Pt5GaP (space group P4/mmm) / HSEsol / lowest zone-centre optic mode frequency (negative when imaginary): 62.71 cm⁻¹
Y2AgAuTe (space group P-6m2), pressurized to 6 GPa / r2SCAN meta-GGA / lowest zone-centre optic mode frequency (negative when imaginary): 44.99 cm⁻¹
K3O4Br (space group I4/mmm) / DFT (PBEsol) / lowest zone-centre optic mode frequency (negative when imaginary): 20.26 cm⁻¹
InGa2AlO6 (space group R-3) / SevenNet-l3i5 (machine-learned potential) / lowest zone-centre optic mode frequency (negative when imaginary): 109.6 cm⁻¹
Sr3PbO4 (space group Pm-3m) / SevenNet-0 (machine-learned potential) / lowest zone-centre optic mode frequency (negative when imaginary): -222.0 cm⁻¹
Sn2Si7C (space group R3m), -1.5% equibiaxial strain in (0001) / MACE-MPA-0 (machine-learned potential) / lowest zone-centre optic mode frequency (negative when imaginary): 45.05 cm⁻¹
chalcopyrite silver selenogallate, pressurized to 6 GPa / DFT (PBEsol) / lowest zone-centre optic mode frequency (negative when imaginary): -27.74 cm⁻¹
Sc2SbSe (space group R-3m) / DFT (PBEsol) / lowest zone-centre optic mode frequency (negative when imaginary): 143.6 cm⁻¹
Tl3Ga3S3Te2Se (space group P31m) / DFT-LDA / lowest zone-centre optic mode frequency (negative when imaginary): 37.50 cm⁻¹
ZnSc2O (space group R3m) / SevenNet-l3i5 (machine-learned potential) / lowest zone-centre optic mode frequency (negative when imaginary): 119.2 cm⁻¹
3R-molybdenum(IV) selenide / DFT-LDA / lowest zone-centre optic mode frequency (negative when imaginary): 168.6 cm⁻¹
GaSbNAs (space group Pmn21) / HSE06 hybrid DFT / lowest zone-centre optic mode frequency (negative when imaginary): -256.5 cm⁻¹
Mg6GaSn (space group P4/mmm) / HSE03 / lowest zone-centre optic mode frequency (negative when imaginary): 75.73 cm⁻¹
Cu3Au-type TiPt3 / DFT (PBEsol) / lowest zone-centre optic mode frequency (negative when imaginary): 106.6 cm⁻¹
InSbS3 (space group Cmc21) / rVV10 / lowest zone-centre optic mode frequency (negative when imaginary): 21.07 cm⁻¹
Mg3Se2Te (space group Imm2) / r2SCAN meta-GGA / lowest zone-centre optic mode frequency (negative when imaginary): 62.90 cm⁻¹
Ta3Nb5Au2 (space group Amm2) / r2SCAN meta-GGA / lowest zone-centre optic mode frequency (negative when imaginary): 41.57 cm⁻¹
YRhC (space group P42/mmc) / HSE06 hybrid DFT / lowest zone-centre optic mode frequency (negative when imaginary): 85.11 cm⁻¹
PdCu2Al (space group F-43m) / DFT (PBEsol) / lowest zone-centre optic mode frequency (negative when imaginary): 147.2 cm⁻¹
BaAgAuF6 (space group C2), [001]–[010] shear strain: +4.5% / DFT (PBEsol) / lowest zone-centre optic mode frequency (negative when imaginary): 47.93 cm⁻¹
Cd3HgS2Se2 (space group R3m), +1% equibiaxial strain in (10-10) / r2SCAN meta-GGA / lowest zone-centre optic mode frequency (negative when imaginary): 22.81 cm⁻¹
VGa (space group Cmcm), (001) in-plane biaxial strain of +1.5%, no out-of-plane cell relaxation / r2SCAN meta-GGA / lowest zone-centre optic mode frequency (negative when imaginary): -44.67 cm⁻¹
AuIn2 (space group Fm-3m), -0.5% equibiaxial strain in (110) / DFT-LDA / lowest zone-centre optic mode frequency (negative when imaginary): 124.0 cm⁻¹
Mg2BeHgS4 (space group R3m) / PET-OMat-S (machine-learned potential) / lowest zone-centre optic mode frequency (negative when imaginary): 17.63 cm⁻¹
Sn2Si3C4Ge (space group R3m), pressurized to 3 GPa / PET-OMAD-S (machine-learned potential) / lowest zone-centre optic mode frequency (negative when imaginary): 64.37 cm⁻¹
Pt4Pd6LiAu (space group I4/mmm) / r2SCAN meta-GGA / lowest zone-centre optic mode frequency (negative when imaginary): 54.29 cm⁻¹
V2AgCu (space group P4mm) / PET-MAD-S 1.6 (machine-learned potential) / lowest zone-centre optic mode frequency (negative when imaginary): 146.1 cm⁻¹
L12 FePt3 (space group Pm-3m), +1.6% equibiaxial strain in (001) / MEAM (force field) (remark: not the ground state) / lowest zone-centre optic mode frequency (negative when imaginary): 113.8 cm⁻¹
Cr6PdPtN2 (space group Fm-3m), [001]–[110] shear strain: +4.5% / r2SCAN meta-GGA / lowest zone-centre optic mode frequency (negative when imaginary): 103.5 cm⁻¹
Ba2ScAgO4 (space group P4/mmm) / MACE-MPA-0 (machine-learned potential) / lowest zone-centre optic mode frequency (negative when imaginary): 68.73 cm⁻¹
HfTeSe (space group C2/m) / rVV10 / lowest zone-centre optic mode frequency (negative when imaginary): 52.32 cm⁻¹
BaSrPtGa (space group R3m) / DFT (PBEsol) / lowest zone-centre optic mode frequency (negative when imaginary): 58.19 cm⁻¹ / phonon contribution to the c-axis resistivity at 300 K: 75.10 uOhm cm / electronic MFP λe (T = 300 K): 3.679 nm